Computed values

crystal	symmetry	method	result
Tm4IrHg3	Im-3m	r2SCAN	D_calc 13.52 g/cc; energy relative to competing phases 57 meV/atom; electronic DOS g(E_F) 0.53 per eV per atom
Fe(OH)Cl2·H2O	P1	r²SCAN+rVV10	D_calc 2.68 g/cc; energy relative to competing phases 18 meV/atom; cohesive energy 3.69 eV/atom
Ir2RhPt	I4/mmm	PBEsol	D_calc 20.04 g/cc; nearest-neighbor distance averaged over all atoms 2.712 angstrom; a-axis length 3.835 angstrom; length of lattice vector c 7.690 angstrom; avg. NN distance at the Ir site (12 neighbors) 2.714 angstrom
NaLuF4	P4/mmm	r2SCAN	D_calc 6.03 g/cc; energy relative to competing phases 19 meV/atom; cohesive energy 5.42 eV/atom
PtBe5	F-43m	r2SCAN	D_calc 7.53 g/cc; energy relative to competing phases -144 meV/atom; cohesive energy 4.60 eV/atom
CsLiAs2O6	P1	r2SCAN	D_calc 3.63 g/cc; cohesive energy 4.17 eV/atom
Lu3O3(BO3)	C2/m	PBE	D_calc 7.85 g/cc; energy relative to competing phases 106 meV/atom; cohesive energy 6.93 eV/atom
LiAuBr2	R-3m	r²SCAN+D4	D_calc 5.89 g/cc; energy relative to competing phases 68 meV/atom
Ac2O2Te	I4/mmm	r2SCAN	D_calc 8.24 g/cc; energy relative to competing phases -241 meV/atom; cohesive energy 6.28 eV/atom
LaHoO2Te	P4/mmm	PBEsol	D_calc 7.74 g/cc
TlCoS2	R-3m	PBE	D_calc 7.09 g/cc; cohesive energy 3.61 eV/atom; electronic DOS g(E_F) 0.58 per eV per atom
spinel CuCo2Se4	Fd-3m	r²SCAN+rVV10	D_calc 6.79 g/cc; energy relative to competing phases -42 meV/atom; cohesive energy 3.93 eV/atom; electronic DOS g(E_F) 0.47 per eV per atom
Li2MgIn2	P4/mbm	r2SCAN	D_calc 4.25 g/cc; energy relative to competing phases 79 meV/atom; cohesive energy 2.16 eV/atom; electronic DOS g(E_F) 0.27 per eV per atom
Sr2CuNTe	P4/mmm	r²SCAN+rVV10	D_calc 5.58 g/cc; energy relative to competing phases 116 meV/atom; cohesive energy 4.11 eV/atom; electronic DOS g(E_F) 0.02 per eV per atom
KTl2	P6_3/mmc	r2SCAN	D_calc 7.35 g/cc; energy relative to competing phases 20 meV/atom; cohesive energy 1.83 eV/atom; electronic DOS g(E_F) 0.49 per eV per atom
Tl3CrTe3	P6_3/m	r2SCAN	D_calc 7.10 g/cc; cohesive energy 2.70 eV/atom
Sc4Ir5In	R-3m	PBE	D_calc 12.38 g/cc; energy relative to competing phases -1 meV/atom; cohesive energy 6.40 eV/atom; electronic DOS g(E_F) 0.09 per eV per atom
HgCr2Se4	Fd-3m	r²SCAN+rVV10	D_calc 6.59 g/cc; energy relative to competing phases -27 meV/atom; cohesive energy 3.42 eV/atom; electronic DOS g(E_F) 0.00 per eV per atom
Na2CrMoS4	P2/m	r2SCAN	D_calc 3.65 g/cc; energy relative to competing phases 36 meV/atom; cohesive energy 4.02 eV/atom
TlMnWCl6	P-6	r²SCAN+U	D_calc 4.24 g/cc; energy relative to competing phases 70 meV/atom
W2CrNiB3	Cmcm	r²SCAN+rVV10	D_calc 12.54 g/cc; energy relative to competing phases 46 meV/atom; cohesive energy 6.75 eV/atom; electronic DOS g(E_F) 0.40 per eV per atom
TaGe3	I4/mmm	PBEsol	D_calc 9.869 g/cc; nearest-neighbor distance averaged over all atoms 2.721 angstrom; a-axis length 3.849 angstrom; length of lattice vector c 9.062 angstrom; avg. NN distance at the Ge site (12 neighbors) 2.889 angstrom
Zn4MnO5	P3m1	r²SCAN+U	D_calc 5.44 g/cc; energy relative to competing phases 8 meV/atom
GaB2N2	P-3m1	r²SCAN+rVV10	D_calc 3.69 g/cc; cohesive energy 6.07 eV/atom; electronic DOS g(E_F) 0.079 per eV per atom
CaFe2As2	I4/mmm	r2SCAN	D_calc 5.39 g/cc; cohesive energy 4.01 eV/atom; electronic DOS g(E_F) 0.11 per eV per atom
UMoO6	R3	r²SCAN+rVV10	D_calc 6.40 g/cc; energy relative to competing phases 102 meV/atom; cohesive energy 6.21 eV/atom
RuOsSi2	Fm-3m	r2SCAN	D_calc 11.53 g/cc; energy relative to competing phases 17 meV/atom; cohesive energy 6.41 eV/atom; electronic DOS g(E_F) 0.12 per eV per atom
Os2PtBe	P4mm	r2SCAN	D_calc 19.02 g/cc; energy relative to competing phases 202 meV/atom; cohesive energy 6.61 eV/atom; electronic DOS g(E_F) 0.47 per eV per atom
BiThOF5	P2_1/m	r2SCAN	D_calc 6.99 g/cc; energy relative to competing phases 48 meV/atom; cohesive energy 5.39 eV/atom
ZnCN2	I-4m2	r²SCAN+D4	D_calc 3.41 g/cc
Ba3CoO5	I4/mcm	r²SCAN+rVV10	D_calc 6.03 g/cc; cohesive energy 5.35 eV/atom
LiBaNbS4	I-4	PBE	D_calc 3.15 g/cc; cohesive energy 4.64 eV/atom